Calculated properties

Compound  Symmetry  Method  Result
CdZnSeTe  Pmm2, no. 25  DFT-PBEsol  unit cell volume (4 atoms) 111.7 Å³
LaRu$_2$Ga$_2$C  P4/mmm, no. 123  DFT-PBEsol  unit cell volume (6 atoms) 94.15 Å³
Fe2P-type Pt2Ge  P-62m  MACE-MPA-0 (machine-learned potential)  unit cell volume (9 atoms) 141.5 Å³; volume per atom 15.72 Å³
LiGd$_4$AuO$_8$  Cmmm, no. 65  DFT-r2SCAN  unit cell volume (Z = 2) 366.0 Å³
Sn$_2$Te$_5$  C2/m, no. 12  DFT-r2SCAN  unit cell volume (14 atoms) 449.4 Å³
Bi2Se3  P-3m1  HSE06+D3(BJ)  unit cell volume (Z = 1) 139.5 Å³
Ba$_8$Au$_5$F  I-4, no. 82  DFT-r2SCAN  unit cell volume 1178 Å³; number of atoms in the cell 28; volume per atom 42.07 Å³
LaAg4In  F-43m  DFT-PBE  unit cell volume 521.5 Å³; number of formula units Z 4